Computed values

According to r²SCAN, Cr2InNa3S6 [C2/m, no. 12] has a convex hull distance ΔE_hull of 17 meV per atom, an E_coh of 3.73 eV/atom and a density of 3.51 g/cm³.
According to r2SCAN+rVV10, Ag2Cs4PSb [Amm2, no. 38] has a convex hull distance ΔE_hull of 11 meV per atom, an E_coh of 2.44 eV/atom, a density of 4.99 g/cm³ and an E_form (SOC) of -0.471 eV/atom.
At the r²SCAN level, Na4BiIn3O8 [R-3m] shows a convex hull distance ΔE_hull of 49 meV per atom, an E_coh of 4.01 eV/atom, a density of 6.15 g/cm³ and an E_form (SOC) of -1.699 eV/atom.
At the r²SCAN level, Rb2Sc4O7 [P-31m] shows a convex hull distance ΔE_hull of 31 meV per atom, an E_coh of 6.16 eV/atom and a density of 4.05 g/cm³.
Experimentally, PbCe2Si2S8 (R-3c) has a density of 4.243 g/cm³ (powder, X-ray density). At the r²SCAN level, PbCe2Si2S8 [Cc] shows a convex hull distance ΔE_hull of 0.0 meV per atom, an E_coh of 4.81 eV/atom, a density of 4.17 g/cm³ and an E_form (SOC) of -1.427 eV/atom.
According to r2SCAN+rVV10, Br6LiRhTl2 [P-3m1, no. 164] has a convex hull distance ΔE_hull of 4 meV per atom, an E_coh of 3.06 eV/atom, a density of 5.95 g/cm³ and an E_form (SOC) of -0.916 eV/atom.
According to r²SCAN, BiCeF2Se2 [R-3m, no. 166] has a convex hull distance ΔE_hull of 47 meV per atom, an E_coh of 4.60 eV/atom, a density of 6.33 g/cm³ and an E_form (SOC) of -2.352 eV/atom.
At the r²SCAN level, Bi2ClErO4 [P4/mmm, no. 123] (remark: 4f levels left out) shows a convex hull distance ΔE_hull of 0.0 meV per atom, a density of 8.61 g/cm³ and an E_form (SOC) of -2.170 eV/atom.
According to r2SCAN+rVV10, Ag2Br9CeK3 [P-3m1, no. 164] has a convex hull distance ΔE_hull of 75 meV per atom, an E_coh of 3.24 eV/atom and a density of 3.87 g/cm³.
According to r2SCAN+rVV10, AgCsTe2 [C2/m, no. 12] has a convex hull distance ΔE_hull of 20 meV per atom, an E_coh of 2.85 eV/atom, a density of 5.65 g/cm³ and an E_form (SOC) of -0.607 eV/atom.
At the r2SCAN+rVV10 level, Ag2Br8Pb3 [C2/m, no. 12] shows a convex hull distance ΔE_hull of 44 meV per atom, an E_coh of 2.94 eV/atom, a density of 5.75 g/cm³ and an E_form (SOC) of -0.754 eV/atom.
At the r2SCAN+rVV10 level, AsCl6Cs2Tl [P21/c, no. 14] shows a convex hull distance ΔE_hull of 33 meV per atom, an E_coh of 3.05 eV/atom, a density of 3.92 g/cm³ and an E_form (SOC) of -1.552 eV/atom.
At the r2SCAN+rVV10 level, Rb2Sc2Te6Zr [C2/m, no. 12] shows a convex hull distance ΔE_hull of 1 meV per atom, an E_coh of 4.19 eV/atom, a density of 4.73 g/cm³ and an E_form (SOC) of -1.352 eV/atom.
At the r2SCAN+rVV10 level, Cs2HgK2Sb2 [R-3m, no. 166] shows a convex hull distance ΔE_hull of 17 meV per atom, an E_coh of 1.94 eV/atom, a density of 3.83 g/cm³ and an E_form (SOC) of -0.564 eV/atom.
According to r2SCAN+rVV10, C13H8N4S4 [C2/c, no. 15] has a convex hull distance ΔE_hull of 343 meV per atom, an E_coh of 5.00 eV/atom and a density of 1.66 g/cm³.
At the r²SCAN level, MgSn2O5 [Cmcm] shows a convex hull distance ΔE_hull of 57 meV per atom, an E_coh of 4.90 eV/atom, a density of 5.46 g/cm³ and an E_form (SOC) of -2.087 eV/atom.
According to r²SCAN, Rb3Ba2NpO6 [C2/m] has a convex hull distance ΔE_hull of 0.0 meV per atom, an E_coh of 4.88 eV/atom, a density of 5.88 g/cm³ and an E_form (SOC) of -2.579 eV/atom.
At the r2SCAN+U level, O8PuTh3 [R-3m, no. 166] shows a convex hull distance ΔE_hull of 8 meV per atom and a density of 10.34 g/cm³.
At the r²SCAN level, CdGa4P4S [R3m, no. 160] shows a convex hull distance ΔE_hull of 21 meV per atom, an E_coh of 3.45 eV/atom and a density of 4.30 g/cm³.
At the r2SCAN+rVV10 level, CaCuDyTe3 [P21/m, no. 11] (remark: 4f levels left out) shows a convex hull distance ΔE_hull of 17 meV per atom, a density of 6.22 g/cm³ and an E_form (SOC) of -1.325 eV/atom.
At the r²SCAN level, melilite-type Be2Er2GeO7 (remark: 4f levels left out) shows a convex hull distance ΔE_hull of 0.0 meV per atom and a density of 6.99 g/cm³.
According to r2SCAN+rVV10, Na2NpSrTe4 [P2/m, no. 10] has a convex hull distance ΔE_hull of 49 meV per atom, an E_coh of 3.74 eV/atom, a density of 5.51 g/cm³ and an E_form (SOC) of -1.336 eV/atom.
At the r2SCAN+rVV10 level, C11H14N4O5 [P-1, no. 2] shows a convex hull distance ΔE_hull of 147 meV per atom, an E_coh of 4.86 eV/atom and a density of 1.63 g/cm³.
According to r²SCAN, Na5P4TaYb [Cc, no. 9] has a convex hull distance ΔE_hull of 5 meV per atom, an E_coh of 3.42 eV/atom, a density of 3.77 g/cm³ and an E_form (SOC) of -0.786 eV/atom.
According to r²SCAN, BrClNa2O6 [P21, no. 4] has a convex hull distance ΔE_hull of 127 meV per atom, an E_coh of 2.85 eV/atom and a density of 2.95 g/cm³.
According to r2SCAN+rVV10, AcGeRbSe4 [P21/m, no. 11] has a convex hull distance ΔE_hull of 0.0 meV per atom, an E_coh of 4.21 eV/atom, a density of 5.30 g/cm³ and an E_form (SOC) of -1.415 eV/atom.
At the r2SCAN+U+rVV10 level, Br4CoPd [C2/c, no. 15] shows a convex hull distance ΔE_hull of 36 meV per atom and a density of 5.16 g/cm³.
According to r²SCAN, AgO5PaSi [C2/c, no. 15] has a convex hull distance ΔE_hull of 32 meV per atom, an E_coh of 6.33 eV/atom, a density of 6.14 g/cm³ and an E_form (SOC) of -2.829 eV/atom.
At the r2SCAN+U+rVV10 level, Br2Cl6CrSn3 [C2/m, no. 12] shows a convex hull distance ΔE_hull of 89 meV per atom, a density of 3.73 g/cm³ and an E_form (SOC) of -1.025 eV/atom.
At the r²SCAN level, NaO8PuSeW [I-4, no. 82] shows a convex hull distance ΔE_hull of 72 meV per atom, an E_coh of 5.26 eV/atom, a density of 6.90 g/cm³ and an E_form (SOC) of -2.102 eV/atom.
According to r2SCAN+U, Cl8Li5V [Cmmm, no. 65] has a convex hull distance ΔE_hull of 0.0 meV per atom and a density of 2.29 g/cm³.
At the r2SCAN+rVV10 level, Cl5Cs2Na3 [Immm, no. 71] shows a convex hull distance ΔE_hull of 61 meV per atom, an E_coh of 3.32 eV/atom and a density of 2.80 g/cm³.